DFT results

formula, symmetry, system, method, remark, result
rhombohedral Cl3 Na1 Ni1, R3̄, -, PBEsol, -, volume per atom 20.5 Å³ per atom
hexagonal Cu1 Ge1 Ni1 Sr1, P6₃mc, -, PBEsol, -, electronic density of states near the Fermi level (within about 0.4 eV) 0.493 states/eV per atom
tetragonal Au2 Ga1 Pd5, I4/mmm, -, r2SCAN, -, "Drude plasma frequency 3.98 eV; root-mean-square Fermi velocity 3.55 ×10⁵ m/s; resistivity–mean free path product (ρλ) 16.1 ×10⁻¹⁶ Ω m²; ħω_p,min 3.48 eV; ω_p,max 4.21 eV; resistivity × MFP along the best axis 13.9 ×10⁻¹⁶ Ω m²"
tetragonal Ba2 Ga7 Si1, P4̄m2, -, r2SCAN, -, elastic tensor component C11 85.3 GPa; elastic tensor component C12 44.6 GPa; elastic tensor component C13 35.3 GPa; elastic tensor component C33 99.8 GPa; elastic tensor component C44 51.2 GPa; elastic tensor component C66 38.4 GPa
monoclinic As2 La6 P3 Se1, C2/m, -, r2SCAN+rVV10, -, reflectance (λ = 450 nm) 30 %; reflectance (λ = 550 nm) 30 %; reflectance (λ = 633 nm) 32 %; reflectance (λ = 650 nm) 32 %
hexagonal Au1 Sb1, P6₃/mmc, -, r2SCAN+rVV10, -, G 19 GPa; modulus of elasticity in tension 54 GPa
trigonal C1 Ga1 Ta1 Zr1, P3̄m1, -, PBEsol, without LO-TO splitting, highest-frequency Γ mode without LO–TO splitting 654 cm^-1
ZrPd4Pt3, Immm, -, r2SCAN, -, interband imaginary permittivity ε″ at 0.5 eV 62; interband imaginary permittivity ε″ at 0.75 eV 55; interband imaginary permittivity ε″ at 1 eV 51; interband imaginary permittivity ε″ at 1.25 eV 46; interband imaginary permittivity ε″ at 1.5 eV 40; interband imaginary permittivity ε″ at 2 eV 33
AgAlTe2, I-42d, electrons, HSE06 with spin–orbit coupling, -, thermoelectric power at 300 K and a carrier density of 1e+18 cm⁻³ -248 μV K⁻¹; thermoelectric power at 300 K and a carrier density of 1e+19 cm⁻³ -90 μV K⁻¹; thermoelectric power at 300 K and a carrier density of 1e+20 cm⁻³ -27 μV K⁻¹
orthorhombic Ge1 Li1 O4 Sc1, Pnma, -, r2SCAN, -, avg. Bader vol. (Li) 3.2 Å³; avg. Bader vol. (Sc) 8.5 Å³; avg. Bader vol. (Ge) 7.7 Å³; avg. Bader vol. (O) 14.9 Å³
monoclinic Ba1 Sn1 Te2, P2₁/c, -, r2SCAN+rVV10, -, elastic tensor component C46 -4.0 GPa
CsCl-type lanthanum arsenide, -, -, r2SCAN+rVV10, -, avg. Bader vol. (La) 22.2 Å³; avg. Bader vol. (As) 29.5 Å³